DFT results

compound & symmetry & theory & result \\
\hline
Heusler Ni2NbAl & - & B3LYP & conventional cell volume 216.0 Å³; number of atoms in the cell 16; volume per atom 13.50 Å³ \\
Ca2Zn3Ge & Pmc21 & DFT-r2SCAN & unit-cell volume 245.3 Å³; number of formula units Z 2 \\
GeBr4 (tetrabromogermane) & #121 & MACE-MPA-0+D3(BJ) (machine-learned potential) & unit cell volume (Z = 2) 357.3 Å³ \\
YGa2 & #191 & DFT-PBEsol & unit cell volume (3 atoms) 60.63 Å³ \\
Cd2Zn3SeSTe3 & #8 & DFT-r2SCAN & unit cell volume 1119 Å³; number of formula units Z 4 \\
InBi (indium monobismuthide) & #136 & DFT-r2SCAN & unit cell volume 326.3 Å³; number of formula units Z 4; volume per atom 40.79 Å³ \\
Ta6MoW4Ru & #44 & DFT-PBEsol & volume of the conventional unit cell (Z = 2) 391.1 Å³ \\
ZrSi3CGe3 & #25 & DFT-PBEsol & volume of the unit cell 155.6 Å³; number of atoms in the cell 8 \\
SiGe5N8 & #166 & DFT-PBEsol & unit-cell volume (hexagonal axes) 405.7 Å³; number of atoms in the cell 42 \\
RbFeSe2 & I-4m2 & DFT-HSE06 & volume of the unit cell 222.9 Å³; number of atoms in the cell 8 \\
MoSnS4 & Cmmm & DFT-PBE & unit cell volume (Z = 2) 264.1 Å³; volume per atom 22.00 Å³ \\
Ir2PtAl4 & #166 & DFT-r2SCAN & volume of the unit cell (hexagonal axes) 313.7 Å³; number of atoms in the cell 21; volume per atom 14.94 Å³ \\